DFT results

r2SCAN with spin–orbit coupling gives conduction electrons in LiBa₂Si₃ in Fddd, no. 70 (remark: The undoped crystal's own electrons and holes change the coefficient by 10 μV/K or more up to 10¹⁸ per cm³ at 300 K, up to 10²⁰ at 600 K and up to 10²⁰ at 900 K, and the second set's often at heavier doping and lower temperature too. Those values hang on the gap, and on giving electrons and holes the same relaxation time. r2SCAN usually makes a gap too narrow. HSE06 gives these bands a gap of 0.34 eV) a Seebeck coefficient at 900 K (doping 1e+18 per cm³) of -71 μV/K, a Seebeck coefficient at 900 K (doping 1e+19 per cm³) of -78 μV/K, a Seebeck coefficient at 900 K (doping 1e+20 per cm³) of -138 μV/K and a Seebeck coefficient at 900 K (doping 1e+21 per cm³) of -145 μV/K. r2SCAN+rVV10 predicts that C₆H₂N₆O₂ in P2₁/c, no. 14 has a field gradient Vzz (H) of 3.01 ×10²¹ V/m², a field gradient's asymmetry (H) of 0.15, a quadrupole coupling size (H) of 0.208 MHz, a highest NQR line (H) of 0.164 MHz, a field gradient Vzz (O) of -17.8 ×10²¹ V/m² and a field gradient's asymmetry (O) of 0.24.